With r²SCAN, we obtain for SrAu2InGa in I-4m2 an imaginary part of the interband dielectric function at 0.5 eV of 49, an imaginary part of the interband dielectric function at 0.75 eV of 27, an imaginary part of the interband dielectric function at 1 eV of 20, an imaginary part of the interband dielectric function at 1.25 eV of 29, an imaginary part of the interband dielectric function at 1.5 eV of 24 and an imaginary part of the interband dielectric function at 2 eV of 15.